## C₄H₈N₄O₂ [P1̄, no. 2]
r2SCAN+rVV10 results
effective mass of electrons at an angle of 6° to [011̄]: 1.5 mₑ
effective mass of electrons at an angle of 15° to [11̄1̄]: 5.1 mₑ
conduction-band effective mass at 19° from the a axis: 20 mₑ

## LiSr₂PuO₆ [P2₁/c, no. 14]
r2SCAN results
conduction-band effective mass at 9° from the a axis: 19 mₑ
electron effective mass along the b axis: 24 mₑ
electron m* at 9° relative to the a–b plane normal: 48 mₑ

## YFeTeO₆ [P3̄1c, no. 163]
r2SCAN+U results
electron effective mass in the ab plane: 13 mₑ

## BaLaAuTe₃ [P2₁/m, no. 11]
r2SCAN+rVV10 results
electron effective mass along the b axis: 0.30 mₑ
conduction-band effective mass at 5° from the a axis: 0.37 mₑ
electron m* at 5° relative to the a–b plane normal: 2.0 mₑ